DFT results

r2SCAN gives Sc₂CoZn (space group #123) a mean energy of a set of vacancies of 1.52 eV.
r2SCAN with HSE06 band edges gives a niobium-on-tungsten substitution in BaWO₄-II (atomic position 4e: 0.01, 0.16, 0.42) (remark: further charges may be stable) a unpaired electrons (charge +2) of 1, a unpaired electrons (charge +1) of 0.00 and a unpaired electrons (charge -1) of 0.00.
r2SCAN + SOC gives InSbS₄ (space group #10) (remark: The undoped crystal's own electrons and holes change the coefficient by 10 μV/K or more up to 10¹⁸ per cm³ at 600 K and up to 10¹⁹ at 900 K, and the second set's often at heavier doping and lower temperature too. Those values, of which some even have their sign reversed, hang on the gap, and on giving electrons and holes the same relaxation time. r2SCAN usually makes a gap too narrow. HSE06 gives these bands a gap of 1.13 eV) a undoped Seebeck coefficient with scattering by density of states (300 K) of -436 μV/K, a undoped Seebeck coefficient with scattering by density of states (600 K) of -337 μV/K and a undoped Seebeck coefficient with scattering by density of states (900 K) of -296 μV/K.
r2SCAN gives LaCeHgO₂ (space group #107) a plasma frequency of 3.08 eV, a rms Fermi velocity of 4.22 ×10⁵ m/s, a resistivity times mean free path of 25.0 ×10⁻¹⁶ Ω m², a lowest plasma frequency of 1.68 eV, a highest plasma frequency of 3.58 eV and a resistivity times mean free path along best axis of 19.1 ×10⁻¹⁶ Ω m².
HSE06 predicts that Cl on O's site in Zr3O3N2 (space group Cm) (site 2a at 0.9 0 0.55) has a transition level above valence band (+1/0) of 3.48 eV, a transition level below conduction band (+1/0) of 0.40 eV, a transition level above valence band (0/-1) of 3.72 eV and a transition level below conduction band (0/-1) of 0.16 eV.
r2SCAN predicts that BeP₂ (space group #92) has a powder d of 0.00 pm/V and a largest d with pump and harmonic polarised alike of 0.00 pm/V.
r2SCAN+rVV10 gives a Sr₅Bi₂O₂(102) slab (space group #123) (outermost layer a half-occupied layer of Sr, subsurface Sr and Sr) an outer atoms move out from slab middle (Sr) of -0.31 Å.
r2SCAN predicts that Ba2YAuO6 (space group Fm-3m) (at 600 K) has a frequency below which heat is carried (50%) of 80 cm-1 and a frequency below which heat is carried (90%) of 272 cm-1.
r2SCAN+rVV10 predicts that Sc₃AsSe₆ (space group #8) has a volume of 24.5 Å³ per atom.
r2SCAN+U gives La₅V₂O₁₂ (space group #5) (T = 300 K) a frequency below which heat is carried in 100 nm grains (50%) of 64 cm-1 and a frequency below which heat is carried in 100 nm grains (90%) of 307 cm-1.
r2SCAN+rVV10 gives Ca₅Zn₂Bi₅ (space group #12) an interband ε2 (0.5 eV) of 21, an interband ε2 (0.75 eV) of 16, an interband ε2 (1 eV) of 15, an interband ε2 (1.25 eV) of 15, an interband ε2 (1.5 eV) of 14 and an interband ε2 (2 eV) of 19.
HISS+SOC gives the (110) surface of HfTiMoNi (space group P4mm) (4.5 Å film) (remark: doubtful) a density of states within about 0.2 eV of the Fermi level of 0.634 states/eV per atom.
r2SCAN+rVV10 predicts that Ta₂Se₃S₆ (space group #2) has a nearest neighbours (Se–S) of 2.22 Å, a nearest neighbours (Ta–S) of 2.31 Å and a nearest neighbours (Se–Se) of 2.32 Å.
r2SCAN+DMFT at 600 K with a fixed double counting predicts that Fe₂AlB₂ MAB phase (double counting: fixed, bands: r2scan, kelvin: 600) has a resistivity's change with a tenth of the assumed scattering rate of 28 % and a paramagnet's electronic thermal conductivity at 600 K by DMFT of 11.1 W/(m K).
r2SCAN gives La₁₂Co₅Sb (space group #71) a field gradient Vzz (Sb) of -5.26 ×10²¹ V/m², a field gradient's asymmetry (Sb) of 0.03, a quadrupole coupling size (Sb) of 69.1 MHz and a highest NQR line (Sb) of 20.7 MHz.
r2SCAN predicts that Au4GaBi (space group C2/m) has a plasma frequency of 4.00 eV, a rms Fermi velocity of 6.52 ×10⁵ m/s, a resistivity times mean free path of 21.5 ×10⁻¹⁶ Ω m², a lowest plasma frequency of 3.42 eV, a highest plasma frequency of 4.61 eV and a resistivity times mean free path along best axis of 16.9 ×10⁻¹⁶ Ω m².
r2SCAN+rVV10 shifted to the HSE06 gap predicts that CsCdInBr₆ (space group #149) has a refractive index at long wavelengths of 1.79, an electronic permittivity of 3.21, a refractive index at 589 nm of 1.84, a birefringence at long wavelengths of 0.011, a birefringence at 589 nm of 0.015 and a Abbe number of 25.
r2SCAN gives Ti₂Co₃Ni₃ (space group #47) an electrons per atom (filled shells, Ti 3d) of 3.0, a band centre from the Fermi level (filled shells, Ti 3d) of -2.71 eV, an electrons per atom (filled shells, Co 3d) of 7.8, a band centre from the Fermi level (filled shells, Co 3d) of -2.24 eV, an electrons per atom (filled shells, Ni 3d) of 8.8 and a band centre from the Fermi level (filled shells, Ni 3d) of -2.32 eV.
SCAN+rVV10 gives CoAl₂ (space group #225) a theoretical band gap of 0.00 eV.
RPBE predicts that the (221) surface of L12 Cu3Ag (space group Pm-3m) has a work function of 4.27 eV.
HSE06 predicts that an aluminum-on-zinc substitution in ZnSiAsP (space group #24) has a transition level above valence band (+1/0) of 1.78 eV and a transition level below conduction band (+1/0) of 0.04 eV.
PBEsol predicts that a neutral Ir-on-Ga antisite in IrCoGa2 (space group Fm-3m) (32-atom cell) has a density of states within about 0.4 eV of the Fermi level of 0.586 states/eV per atom, a spin polarisation near the Fermi level of 7.92 % and a largest spin moment on one atom of 0.580 μB.
OFR2 gives Ta₂W₅ (space group #166) a volume of 16.2 Å³ per atom.
BLYP predicts that HfGe (space group #71) has a density of states within about 0.2 eV of the Fermi level of 0.872 states/eV per atom and a mean Fermi velocity of 3.585 10⁵ m/s.
r2SCAN predicts that Ca2Pd12Si7 (space group P-3) has a permittivity at 633 nm (ε1) of -3.9 and a permittivity at 633 nm (ε2) of 17.
r2SCAN gives Zr3FeB7 (space group Cmcm) a formation energy of -0.84 eV per atom.
HSE06 predicts that a vacant lanthanum site neighboring a germanium-on-lanthanum substitution in A-La₂O₃ (remark: the host may rearrange around Ge_La–v_La(0); Ge_La–v_La can rearrange into a lower defect; the host may rearrange around v_La(-1)) has a binding energy (positive if they attract) (Ge_La(+1) + v_La(-1) → Ge_La–v_La(0)) of 0.40 eV.
r2SCAN+U+rVV10 gives BaMnO₂I (space group #63) a distance to the next valence band of its spin of 0.01 eV.
r2SCAN gives WPdPt₆ (space group #123) a colour CIELAB (L*) of 87, a colour CIELAB (a*) of 1, a colour CIELAB (b*) of 1 and a colour CIELAB (C*) of 2.
EV93 predicts that a nickel-on-platinum substitution (site 1 of 3) in Pt₅Al (space group #65) (1 of 30 replaced) has a density of states within about 0.4 eV of the Fermi level of 0.748 states/eV per atom, a net spin moment of the cell of 0.017 μB and a largest spin moment on one atom of 0.002 μB.
r2SCAN predicts that orthorhombic Dy₂TiO₅ has a hole Frohlich coupling of 3.81, a hole polaron binding of 289 meV and a mean longitudinal polar phonon of 73 meV.
r2SCAN gives an Ag₂BeSnTe₄(100) slab (space group #82) a surface energy of 0.44 J/m².